First-principles data

B19 WIr by r2SCAN meta-GGA -> volume of the unit cell 59.48 Å³, number of formula units Z 2
Br1 Cs1 in F-43m by DFT (PBEsol) -> volume of the unit cell 516.8 Å³, number of atoms in the cell 8, volume per atom 64.60 Å³
double perovskite Ba2CaTeO6 by r2SCAN+rVV10 -> volume of the unit cell (40 atoms) 588.0 Å³
Cd1 S3 Se1 Zn3 in P3m1 by Stillinger-Weber (force field) -> unit cell volume 174.4 Å³, number of formula units Z 1, volume per atom 21.80 Å³
As1 C2 Cl4 N3 in Cmcm by rVV10 -> unit cell volume 789.0 Å³, number of formula units Z 4
Al3 As2 P1 in Cc by GFN1-xTB (tight binding) -> volume of the unit cell 515.8 Å³, number of atoms in the cell 24
Sc1 Se1 Te1 in Cmcm by r2SCAN+rVV10 -> volume of the unit cell 317.9 Å³, number of atoms in the cell 12, volume per atom 26.49 Å³
beta-KBiS2 by DFT-LDA -> volume of the unit cell (hexagonal axes, Z = 3) 312.4 Å³
B6 Hf2 W1 in R-3m by DFT (PBE) -> unit-cell volume (hexagonal axes, Z = 3) 257.0 Å³, volume per atom 9.520 Å³
Ag1 In2 Na1 S4 in I-42m by OFR2 -> unit-cell volume (Z = 2) 399.2 Å³
Mg7Zn8AlOF31 in Cm by r2SCAN+rVV10 -> volume of the unit cell 1054 Å³, number of formula units Z 2, volume per atom 10.98 Å³
As1 Mg3 O16 S3 Sc1 in P-4m2 by r2SCAN meta-GGA -> conventional cell volume 253.2 Å³, number of formula units Z 1, volume per atom 10.55 Å³
Fe1 O6 Pd1 Te1 in P42nm by r2SCAN meta-GGA -> volume of the conventional unit cell 200.5 Å³, number of atoms in the cell 18, volume per atom 11.14 Å³
Co1 Cr2 Ir2 Ni1 in Pm by r2SCAN meta-GGA -> conventional cell volume (6 atoms) 71.58 Å³
Rh4Bi4SeS3 in R3 by r2SCAN meta-GGA -> volume of the conventional unit cell (hexagonal axes, 36 atoms) 723.2 Å³
Ta2TiNbV2C4 in Pm by MACE-MPA-0 (machine-learned potential) -> unit cell volume 118.9 Å³, number of atoms in the cell 10, volume per atom 11.89 Å³
ordered PbSe0.25S0.75 in Pm-3m by PET-OMat-S (machine-learned potential) -> unit-cell volume (8 atoms) 223.0 Å³
B4 MgS by AM05 -> unit cell volume 93.31 Å³, number of formula units Z 2, volume per atom 23.33 Å³
Cu6AlBi in P-6m2 by SevenNet-l3i5 (machine-learned potential) -> cell volume V 116.3 Å³, number of atoms in the cell 8
ZrSi2 in Cmcm by DFT (PBEsol) -> volume of the unit cell 195.8 Å³, number of atoms in the cell 12, volume per atom 16.31 Å³
Mg1 Mn2 Na1 O4 in P-1 by r2SCAN+U -> volume of the unit cell 82.88 Å³, number of atoms in the cell 8, volume per atom 10.36 Å³
Mg1 Ni1 in P4/mmm by r2SCAN meta-GGA -> volume of the conventional unit cell 27.34 Å³, number of atoms in the cell 2
Hf2 N3 Sc2 in C2/m by r2SCAN meta-GGA -> cell volume V 185.1 Å³, number of formula units Z 2
Mg5 O6 Zn1 in P-4m2 by PBE+D3(BJ) -> volume of the unit cell (12 atoms) 174.9 Å³